Formula  Space group  System  Theory  b* component in CIE L*a*b* color space  Chroma C*  Integrated solar absorptance A$_{sol}$ of an optically flat surface [%]  Visible light transmission (VLT) at 10 nm film thickness [%]  Hyperbolic window width ΔE [eV]  Absolute reflectance anisotropy between polarizations at 430 nm [points]
Tm$_6$Ni$_2$Sn  Immm  wavelength: 430, thickness: 10  r2SCAN  4  4  44  27  0.00  8